DFT results

We ran DFT-r2SCAN on La2RuZn in P21/m and found that its formation energy is -0.31 eV/atom.

When SrZrTiIr<sub>2</sub> in I-4m2, no. 119 is calculated with DFT-r2SCAN, the elastic stiffness constant C<sub>11</sub> is 146 GPa, the elastic stiffness constant C<sub>12</sub> is 124 GPa, the elastic stiffness constant C<sub>13</sub> is 94.2 GPa, the elastic stiffness constant C<sub>33</sub> is 172 GPa, the elastic stiffness constant C<sub>44</sub> is 31.1 GPa and the elastic stiffness constant C<sub>66</sub> is 46.1 GPa.

When BaMg<sub>4</sub>Sn<sub>2</sub> in P4<sub>2</sub>/mnm, no. 136 is calculated with DFT-r2SCAN, the formation energy is -0.40 eV/atom.

When Mg2InWO6 in P1 is calculated with r2SCAN+U, the local magnetic moment on W is 0.41 μB.

We ran r2SCAN+U, at the ground state's structure on Y<sub>2</sub>Si<sub>3</sub>O<sub>3</sub>N<sub>4</sub> in P-42<sub>1</sub>m, no. 113 and found that its estimated depth of the Ce³⁺ 5d level below the conduction band edge is 0.49 eV.

When MnFeVSb<sub>2</sub>(PO<sub>4</sub>)<sub>6</sub> in P1, no. 1 is calculated with r2SCAN+U, the crystal density is 3.64 g cm⁻³ and the decomposition energy ΔE<sub>d</sub> (compound minus competing phases) is 40 meV atom⁻¹.

When TaNb<sub>6</sub>Al in Pm-3, no. 200 is calculated with DFT-r2SCAN, the bulk elastic modulus is 175 GPa.

When Sc<sub>2</sub>Te in I4/mmm, no. 139 is calculated with HISS, the DOS within ~0.2 eV of E<sub>F</sub> is 0.740 states/eV per atom, the Voigt–Reuss–Hill shear modulus is 31.26 GPa, the Young's modulus (Voigt–Reuss–Hill average) is 82.83 GPa, the c<sub>11</sub> is 106.3 GPa, the c<sub>12</sub> is 82.63 GPa and the c<sub>13</sub> is 48.04 GPa.

We ran DFT-HSE06 on ordered ZnSe<sub>0.25</sub>S<sub>0.25</sub>Te<sub>0.5</sub> in I-4, no. 82 and found that its calculated E<sub>g</sub> is 2.34 eV.

When Li2CuW2O8 in P-1 (at 600 K) is calculated with DFT-r2SCAN, the heat-carrier mean free path (median) is 13 nm, the v<sub>median</sub> of heat-carrying phonons is 2.6 km s⁻¹ and the median relaxation time of heat-carrying phonons is 4.1 ps.

We ran Boltzmann equation in r2SCAN on TlLa<sub>2</sub>NbW<sub>2</sub>O<sub>12</sub> in C2/c, no. 15 (temperature: 300) and found that its directionally averaged lattice thermal conductivity κ<sub>L</sub> at 300 K from the r2SCAN phonon BTE is 1.00 W m-1 K-1, its r2SCAN BTE phonon thermal conductivity κ<sub>ph</sub> in the direction of poorest heat conduction at 300 K is 0.89 W m-1 K-1, its highest-to-lowest directional ratio of lattice thermal conductivity κ<sub>l</sub> at 300 K obtained by solving the BTE with r2SCAN force constants is 1.22, its mean relative phonon linewidth at 300 K (r2SCAN) is 4.9 % and its Wigner coherence term as a fraction of the total lattice thermal conductivity at 300 K (r2SCAN, Boltzmann transport) is 47.93 %.

We ran DFT-HSE06 on BaNi<sub>2</sub>Si<sub>2</sub>O<sub>7</sub> in I4/mmm, no. 139 (remark: not the ground state) and found that its lowest zone-center optical phonon frequency (negative if imaginary) is -320.7 1/cm.

When CaPd<sub>5</sub>In<sub>2</sub> in I4/mmm, no. 139 is calculated with DFT-r2SCAN, the R(450 nm) is 48 %, the R(550 nm) is 54 %, the R(633 nm) is 60 % and the R(650 nm) is 61 %.

We ran DFT-r2SCAN on Ag<sub>3</sub>Zn<sub>2</sub> in Immm, no. 71 and found that its formation energy is -0.03 eV/atom.

We ran r2SCAN+U on MgMn<sub>2</sub>O<sub>4</sub> in Imma, no. 74 and found that its electron effective mass m* is 1.50 m_0.

When AlCrF<sub>6</sub> in Fm-3m, no. 225 is calculated with r2SCAN+U, the magnetic moment per atom is 0.00 Bohr magnetons per atom.